DFT results

MgSn5Br12 (magnesium tin bromide) (C2/m) | r2SCAN+rVV10 | volume of the conventional unit cell: 1172 Å³ | number of atoms in the cell: 36